Calculated properties

| Formula | Symmetry | System | Method | Remark | Result |
|---|---|---|---|---|---|
| MgAg2Zn | Fm-3m | (110) surface, ending in MgAg2Zn over MgAg2Zn | DFT-r2SCAN | - | work function φ 4.32 eV |
| β-B2O3 | - | - | DD-RSH-CAM | - | calculated DD-RSH-CAM minimum direct gap minus fundamental gap 0.19 eV |
| Zn3BeSe4 | I-42m | F on Se's site | r2SCAN with HSE06 band edges | - | transition level (-1/+1) above Ev 1.92 eV; transition level (-1/+1) below Ec 1.06 eV |
| AgCuInGaSe4 | #82 | - | r2SCAN+rVV10 | - | avg. Bader vol. (Ag) 23.1 Å^3; avg. Bader vol. (Cu) 15.3 Å^3; avg. Bader vol. (In) 21.0 Å^3; avg. Bader vol. (Ga) 14.7 Å^3; avg. Bader vol. (Se) 30.1 Å^3 |
| ScRhInAl4 | #123 | - | DFT-r2SCAN | - | free-carrier plasma energy without interband screening 4.69 eV; lowest of the three principal unscreened plasma energies 3.65 eV; lowest plasmon frequency 15.14 eV; solar absorptance αs (opaque) 46 %; daylight transmission at 10 nm thickness 22 %; spectral width of the hyperbolic regime 0.00 eV |
| melt-quenched amorphous InGaZnO (atomic ratio In:Ga:Zn:O = 14.3:14.3:14.3:57.1) | - | carbon-for-oxygen substitution (C_O), mean of the individual site values | DFT-HSE06 | this method failed its lab check; a learned potential made the glass; often metastable | double donor level (+1/+2) above Ev 2.73 eV; double donor level (+1/+2) below Ec -0.04 eV; donor level (0/+1) above Ev 2.64 eV; donor ionization energy (0/+1) 0.05 eV; acceptor ionization energy (-1/0) 3.21 eV; acceptor level (-1/0) below Ec -0.52 eV |
| Ca3Fe2Si4O14 | #15 | - | r2SCAN+U | - | B/G 2.41; longitudinal wave velocity 6.79 km/s; transverse wave speed cT 3.51 km/s; vm 3.93 km/s; TD 514 K; minimum lattice thermal conductivity κ_min 1.5 W/mK |
| Mg3Nb2O8 | #12 | temp. 300 K | DFT-r2SCAN | - | single-grain lattice thermal conductivity κl (a axis, 100 nm grain) 6.4 W/mK; lattice thermal conductivity along the b axis within a single 100 nm grain 6.7 W/mK; κL ∥ c (within one 100 nm grain) 6.8 W/mK |